{"compound": "trivanadium silicide", "space_group": "No. 194", "method": "PET-OMat-S (machine-learned potential)", "volume of the unit cell (Z = 2) [Å³]": 105.7}
{"compound": "Na2LiBiI6", "space_group": "No. 146", "method": "r2SCAN+rVV10", "volume of the unit cell (hexagonal axes, 30 atoms) [Å³]": 1109}
{"compound": "Ca2LaAuSe4", "space_group": "No. 65", "method": "PET-OMAD-S (machine-learned potential)", "volume of the unit cell [Å³]": 406.3, "number of formula units Z": 2, "volume per atom [Å³]": 25.39}
{"compound": "IrCoCuAl", "space_group": "No. 216", "method": "DFT-PBE", "volume of the unit cell (Z = 4) [Å³]": 203.1}
{"compound": "Ni3Pd", "space_group": "No. 69", "method": "hybrid DFT (HSE06)", "volume of the unit cell [Å³]": 198.0, "number of atoms in the cell": 16}
{"compound": "W5Se8Te2", "space_group": "No. 156", "method": "r2SCAN+rVV10", "volume of the unit cell [Å³]": 328.2, "number of formula units Z": 1}
{"compound": "CrRh", "space_group": "No. 51", "method": "DFT (r2SCAN)", "volume of the unit cell [Å³]": 50.25, "number of formula units Z": 2, "volume per atom [Å³]": 12.56}
{"compound": "MgHg4S5", "space_group": "No. 82", "method": "r2SCAN+rVV10", "volume of the unit cell [Å³]": 498.4, "number of formula units Z": 2}
{"compound": "YSc2N3", "space_group": "No. 63", "method": "PET-MAD-S 1.6 (machine-learned potential)", "volume of the unit cell (24 atoms) [Å³]": 351.0, "volume per atom [Å³]": 14.62}
{"compound": "selenium(IV) chloride", "space_group": "No. 19", "method": "PET-OMAD-S+D3(BJ) (machine-learned potential)", "volume of the unit cell [Å³]": 482.2, "number of formula units Z": 4}
{"compound": "Zr2Ni6Cu", "space_group": "C2/m", "method": "DFT (r2SCAN)", "volume of the unit cell [Å³]": 230.0, "number of formula units Z": 2, "volume per atom [Å³]": 12.78}
{"compound": "HfSSe", "space_group": "No. 62", "method": "PET-OMAD-S (machine-learned potential)", "volume of the unit cell (12 atoms) [Å³]": 246.0, "volume per atom [Å³]": 20.50}
{"compound": "Au2HgInSn", "space_group": "P-6m2", "method": "PBE+D3(BJ)", "volume of the unit cell (10 atoms) [Å³]": 232.5}
{"compound": "Ti3GeC2", "space_group": "P63/mmc", "method": "PBEsol, at 300 K with vibrations, on the crystal relaxed again in that", "volume of the unit cell (Z = 2) [Å³]": 145.4}
{"compound": "Cs4CdSc2Cl12", "space_group": "No. 166", "method": "PET-OMAD-S (machine-learned potential)", "volume of the unit cell (hexagonal axes) [Å³]": 1645, "number of formula units Z": 3, "volume per atom [Å³]": 28.87}
{"compound": "BaCaSn2O6", "space_group": "No. 121", "method": "r2SCAN+D3(BJ)-ATM", "volume of the unit cell [Å³]": 265.0, "number of formula units Z": 2}
{"compound": "CoNiTe4", "space_group": "No. 10", "method": "BEEF-vdW", "volume of the unit cell [Å³]": 145.4, "number of formula units Z": 1, "volume per atom [Å³]": 24.23}
{"compound": "BaSrHf2O6", "space_group": "Amm2", "method": "r2SCAN+D3(BJ)", "remark": "doubtful", "volume of the unit cell [Å³]": 282.2, "number of atoms in the cell": 20}
{"compound": "Ca2PtAu", "space_group": "No. 123", "method": "hybrid DFT (HSE06)", "volume of the unit cell [Å³]": 90.91, "number of atoms in the cell": 4}
{"compound": "PdIn", "space_group": "No. 63", "method": "DFT (r2SCAN)", "volume of the unit cell [Å³]": 286.9, "number of formula units Z": 8, "volume per atom [Å³]": 17.93}
{"compound": "rock salt indium(II) telluride", "method": "rev-vdW-DF2", "volume of the unit cell (8 atoms) [Å³]": 243.0}
{"compound": "cotunnite-type PbBr2", "space_group": "Pnma", "method": "hybrid DFT (HSE06)", "volume of the unit cell (Z = 4) [Å³]": 388.6, "volume per atom [Å³]": 32.38}
{"compound": "Ga2SiO3", "space_group": "No. 4", "method": "DFT (r2SCAN)", "volume of the unit cell [Å³]": 862.2, "number of formula units Z": 10}
{"compound": "CsK2ScP2O8", "space_group": "No. 164", "method": "vdW-DF3-opt1", "volume of the unit cell [Å³]": 202.2, "number of atoms in the cell": 14}
{"compound": "FeCoNi2B4", "space_group": "Pm", "method": "SevenNet-l3i5 (machine-learned potential)", "volume of the unit cell [Å³]": 64.08, "number of formula units Z": 1, "volume per atom [Å³]": 8.010}
{"compound": "(H5O2)2(SO4)", "space_group": "No. 114", "method": "r2SCAN+rVV10", "volume of the unit cell (38 atoms) [Å³]": 335.9, "volume per atom [Å³]": 8.840}
{"compound": "BaAgBi", "space_group": "No. 129", "method": "DFT (r2SCAN)", "volume of the unit cell (6 atoms) [Å³]": 199.4}
{"compound": "hafnium(IV) selenide", "space_group": "No. 29", "method": "PET-OMAD-S (machine-learned potential)", "volume of the unit cell (Z = 4) [Å³]": 265.5}
{"compound": "CdHgZn2Se4", "space_group": "No. 111", "method": "DFT-PBEsol", "volume of the unit cell (8 atoms) [Å³]": 201.9}
{"compound": "W2O5Cl2", "space_group": "No. 12", "method": "r2SCAN+D4", "volume of the unit cell (Z = 2) [Å³]": 310.3}
{"compound": "BaV2TeO8", "space_group": "No. 14", "method": "DFT (r2SCAN)", "volume of the unit cell [Å³]": 722.9, "number of atoms in the cell": 48, "volume per atom [Å³]": 15.06}
{"compound": "BeHgSi2As4", "space_group": "No. 82", "method": "DFT (r2SCAN)", "volume of the unit cell (16 atoms) [Å³]": 341.9, "volume per atom [Å³]": 21.37}